Computed values

Ba2Sr2In2N (space group #141)
functional: r²SCAN+rVV10
density ρ: 5.22 g/cm^3
E_hull (compound itself excluded from the hull): 28 meV/atom
cohesive energy Ec: 3.25 eV atom⁻¹
electronic density of states at the Fermi level N(EF): 0.62 per eV per atom